DFT results

Task: estimate the r²SCAN result for tetragonal C1 Hf1 In1 Sc2 (P4/mmm).
Answer: ħω_p (intraband, unscreened) 3.13 eV, minimum principal-axis bare plasma energy ħω_p,min 2.98 eV, position of the lowest plasmon resonance 0.77 eV, interband threshold energy Eib 1.05 eV, above-plasmon transparency window width 0.27 eV and solar energy absorption of an opaque layer 54 %

Q: What does LDA give for rhombohedral As1 Bi1 Se3 (R3m)?
A: The ΔEf is -0.22 eV atom⁻¹.

Q: What does r²SCAN give for tetragonal Cd2 Pb2 S5 Sn1 (I4mm) (remark: doubtful)?
A: The effective mass of electrons is 0.30 m_e.

Task: estimate the HISS result for Ag_Rb^{0} in orthorhombic ordered Rb0.5Li0.5AgBr2 (I222) (32 atoms per supercell).
Answer: theoretical largest energy gap near the Fermi level 3.167 eV and theoretical ε(lowest unoccupied) − ε(highest occupied) 3.167 eV

Q: What does r²SCAN give for monoclinic Ba1 In2 O10 Si3 (P21/m)?
A: The F_vib(50 K) is 83 meV per atom, the F_vib(100 K) is 81 meV per atom, the F_vib(200 K) is 73 meV per atom, the F_vib(298 K) is 58 meV per atom, the F_vib(600 K) is -22 meV per atom and the F_vib(1000 K) is -179 meV per atom.

Task: estimate the r²SCAN result for zinc-blende manganese monoselenide (F-43m).
Answer: electron DOS mass mde 1.2 m_e, 300 K effective density of conduction-band states NC 3.5e+19 cm⁻³, ΔE to next CB (same spin) 0.45 eV, hole effective mass mp* 4.3 m_e, m*_DOS,h 9.2 m_e and effective DOS Nv (T = 300 K) 7e+20 cm⁻³

Q: What does r2SCAN+rVV10 give for F-43m AlSb(111)B on R-3m Sb2Te3(0001)?
A: The work of interfacial separation is 0.42 J/m^2 and the shortest nearest-neighbour distance across the interface is 2.68 Å.

Q: What does r2SCAN with spin–orbit coupling give for V6Mn5Ni (Immm)?
A: The μ₀M_spin is 0.08 T.

Q: What does r²SCAN give for orthorhombic germanous oxide (P212121)?
A: The elastic tensor component C11 is 55.4 GPa, the elastic tensor component C12 is 7.7 GPa, the elastic tensor component C13 is 13.2 GPa, the elastic tensor component C22 is 42.4 GPa, the elastic tensor component C23 is 31.8 GPa and the elastic tensor component C33 is 89.2 GPa.

Q: What does r²SCAN give for orthorhombic Ir2 Rh1 Zr3 (Immm)?
A: The ⟨V_Bader⟩(Zr) is 13.0 Å³, the ⟨V_Bader⟩(Rh) is 20.7 Å³ and the ⟨V_Bader⟩(Ir) is 24.9 Å³.

Task: estimate the r2SCAN+U result for SrZn2MnF8 (I-4).
Answer: effective mass of electrons 0.51 m_e

Task: estimate the r²SCAN result for orthorhombic Ru7 V3 (Immm).
Answer: imaginary part of the interband dielectric function at 3 eV 35 and imaginary part of the interband dielectric function at 5 eV 9.0

Task: estimate the r2SCAN+U result for trigonal Ba1 Br6 K1 U1 (P-31c).
Answer: valence band edge splitting ΔEv between spin channels 2.42 eV and energy of the other spin channel's band edge above the conduction band minimum 0.34 eV

Task: estimate the r2SCAN+rVV10 result for amorphous Sn39Zn31In30 oxide (remark: a learned potential made the glass).
Answer: mass density (ρ) 6.564 g/cm^3, Young's modulus 118.761 GPa, average number of nearest neighbors per cation 5.414, mean bond length ⟨d⟩ 2.081 Å and formation energy -1.729 eV atom⁻¹

Task: estimate the r²SCAN result for rhombohedral Bi1 Ca1 O3 (R3).
Answer: Bi 6s electron count per atom (filled states) 1.4, mean energy of the filled bismuth 6s states measured from the valence band edge -8.86 eV, Bi 6p electron count per atom (filled states) 1.2, mean energy of the filled bismuth 6p states measured from the valence band edge -4.02 eV, O 2p electron count per atom (filled states) 5.1 and mean energy of the filled oxygen 2p states measured from the valence band edge -2.41 eV

Q: What does r2SCAN with HSE06 band edges give for Li on Cd's site in Cd2Si2AsP3 (C2)?
A: The transition level ε(-/0) measured from the VBM is 0.03 eV and the transition level ε(-/0) measured down from the CBM is 1.88 eV.

Q: What does r2SCAN+rVV10 give for monoclinic C5H3Br2Cl2HgN (P21/c)?
A: The energy above the convex hull is 223 meV per atom, the E_coh per atom is 4.21 eV atom⁻¹, the calculated density is 3.55 g/cm^3 and the formation enthalpy with spin-orbit coupling is -0.160 eV atom⁻¹.

Task: estimate the r2SCAN+rVV10 result for tetragonal Bi2O2Se(101) deposited on wurtz-kesterite Ag2ZnSiS4(010).
Answer: work of interfacial separation 0.53 J/m^2, shortest nearest-neighbour distance across the interface 1.94 Å and interface dipole -1.54 eV

Q: What does r²SCAN give for cubic Eu1 Fe4 P12 (Im-3)?
A: The largest phonon frequency in the Brillouin zone is 423 cm⁻¹, the mean phonon frequency is 302 cm⁻¹, the TD derived from the average phonon frequency is 580 K, the largest gap in the phonon spectrum is 15 cm⁻¹, the zero-point energy is 56.3 meV per atom and the heat capacity per unit mass at constant volume and 298 K is 0.472 kJ/(kg K).

Q: What does r²SCAN give for rhombohedral O8 Pb1 Rb2 Zr3 (R3m)?
A: The energy above the convex hull is 61 meV per atom, the E_coh per atom is 6.03 eV atom⁻¹, the calculated density is 5.18 g/cm^3 and the formation enthalpy with spin-orbit coupling is -2.867 eV atom⁻¹.

Q: What does r2SCAN+rVV10 shifted to the HSE06 gap give for orthorhombic Cs1 Dy1 S4 Si1 (P212121) (remark: 4f levels left out)?
A: The direct absorption onset at α = 1 μm⁻¹ is 4.18 eV, the theoretical absorption onset relative to the band gap is 0.26 eV, the direct absorption onset at α = 10 μm⁻¹ is 4.54 eV, the direct absorption coefficient at 589 nm is 0.00 per μm and the limiting efficiency of a 0.5-micrometre-thick solar cell based on the direct absorption spectrum is 0.0 %.

Task: estimate the HSE06 result for an orthorhombic magnesium ferrite(130) slab (Cmcm) (O termination above Mg, from the bulk band edges).
Answer: E_vac − E_VBM 6.02 eV

Task: estimate the r²SCAN result for orthorhombic La3 Ni3 Zn1 (Cmcm).
Answer: resistivity × MFP, worst axis 28.7 ×10⁻¹⁶ Ω m²

Q: What does r2SCAN+rVV10 give for trigonal chromium diselenide (P-3m1)?
A: The maximum local magnetic moment is 2.65 Bohr magnetons, the magnetisation μ0M is 0.44 T, the absolute spin polarisation at the Fermi level is 53 % and the energy by which FM order is favored over the best competing order is 10 meV per magnetic atom.